Simulation summary

Q: What does DFT (r2SCAN) give for ScZr2Cu2 (P4/mbm, No. 127)?
A: The magnitude of e²qQ/h at the Zr site is 16.2 MHz, the highest zero-field quadrupole resonance frequency of the Zr nuclei is 4.86 MHz, the electric field gradient (EFG) V_zz at copper nuclei is 4.18 ×10²¹ V/m², the EFG asymmetry parameter η at the Cu site is 0.63, the magnitude of e²qQ/h at the Cu site is 22.2 MHz and the highest zero-field quadrupole resonance frequency of the Cu nuclei is 11.8 MHz.

Q: What does hybrid DFT (HSE06) give for RbLi2YCl6 (R-3, No. 148) (+5.4% shear strain between [0001] and [1-100]) (remark: without LO-TO splitting)?
A: The ω_max(Γ) is 315 cm^-1.